| compound | space group | case | functional | electron-phonon coupling λ |
|---|---|---|---|---|
| NiBe$_{4}$Al | F-43m | - | linear response in r2SCAN | 0.25 |
| ZrNbC$_{2}$ | R-3m | - | linear response in r2SCAN | 0.64 |
| Y$_{3}$Ni$_{2}$B$_{2}$N$_{3}$ | I4/mmm | spin-orbit: if heavy | linear response in r2SCAN | 0.43 |
| In5S7 | C2/m | - | linear response in r2SCAN | 0.35 |